Formula, Space group, Functional, Atomic volume [Å^3/atom]
Au5Sc, #12, r2SCAN meta-GGA, 17.9